Simulation summary

PBEsol+D3(BJ) gives As$_{8}$Ba$_{7}$Ge$_{4}$Sr (space group P1) a unit-cell volume of 574.9 Å³, a number of formula units Z of 1 and a volume per atom of 28.75 Å³.